Computed values

compound  space group  functional  result
Cs2Cd3Te4  Ibam  SCAN  unit cell volume (36 atoms) 1398 Å³; volume per atom 38.82 Å³
RuMnMg2N4  P21/m, no. 11  r²SCAN  unit cell volume 150.4 Å³; number of atoms in the cell 16
GePb2O6  C2, no. 5  GGA-PBEsol  unit cell volume 237.0 Å³; number of atoms in the cell 18
PbCuAc  P63/mmc, no. 194  r²SCAN  unit cell volume 169.3 Å³; number of atoms in the cell 6
KScS2  P-3m1  rMS-RPBEl  unit cell volume (Z = 1) 97.45 Å³
cubic BaZrO3  Pm-3m  PET-OMat-S (machine-learned potential)  unit cell volume 75.95 Å³; number of atoms in the cell 5
InAuMg2S4  I-42m, no. 121  GGA-PBEsol  unit cell volume 367.4 Å³; number of formula units Z 2
CaNiCoC2  I-4m2  PET-OMat-S (machine-learned potential)  unit cell volume 116.5 Å³; number of formula units Z 2; volume per atom 11.65 Å³